According to r²SCAN, TiNb$_2$AlC$_3$ in R3m has a cell volume (hexagonal axes, 21 atoms) of 249.7 Å³.